First-principles data

| Compound | Space group | Method | Result |
|---|---|---|---|
| MgCd3Zn2O6 | P3m1 | MACE-MPA-0 (machine-learned potential) | volume of the unit cell 349.7 Å³; number of atoms in the cell 24 |
| MgS | P63mc | DFT (PBEsol) | volume of the unit cell 270.3 Å³; number of formula units Z 6 |
| ZnAg2SiS2Se2 | C2 | hybrid DFT (HSE06) | volume of the unit cell 362.4 Å³; number of atoms in the cell 16 |
| Mg2BaAs2 | I4/mmm | DFT (PBEsol) | volume of the unit cell (Z = 2) 250.6 Å³ |
| FeMn2Ge | P4/mmm | rMS-RPBEl | volume of the unit cell (4 atoms) 47.92 Å³; volume per atom 11.98 Å³ |
| Al2In6O | Fm-3m | DFT (r2SCAN) | volume of the unit cell (Z = 4) 814.7 Å³ |
| Na6NAs | P-6m2 | DFT (PBEsol) | volume of the unit cell 166.7 Å³; number of formula units Z 1; volume per atom 20.84 Å³ |
| titanium disulphide (TiS2) | R3m | rev-vdW-DF2 | volume of the unit cell (hexagonal axes, Z = 3) 169.4 Å³ |
| scandium orthoaluminate (ScAlO3) | R32 | PET-OMAD-S+D3(BJ) (machine-learned potential) | volume of the unit cell (hexagonal axes, Z = 6) 296.2 Å³ |
| Y3Lu5O4 | C2 | DFT (r2SCAN) | volume of the unit cell 454.3 Å³; number of formula units Z 2 |
| inverse spinel magnesium orthostannate | Imma | DFT (PBEsol) | volume of the unit cell 324.9 Å³; number of formula units Z 4 |
| La4Fe3O12 | P-1 | r²SCAN+U | volume of the unit cell (19 atoms) 238.6 Å³; volume per atom 12.56 Å³ |
| SnZnTi | P6_3/mmc | r²SCAN+D3(BJ)-ATM | volume of the unit cell 105.8 Å³; number of formula units Z 2 |
| cesium magnesium ferrocyanide (Cs2MgFe(CN)6) | Fm-3m | r²SCAN+rVV10 | volume of the unit cell 1104 Å³; number of atoms in the cell 64; volume per atom 17.25 Å³ |
| Mo8Y7KF48 | P-1 | r²SCAN+U | volume of the unit cell 1051 Å³; number of atoms in the cell 64 |
| Cu2ZnBr4 | P-42m | DFT-LDA | volume of the unit cell (7 atoms) 161.4 Å³ |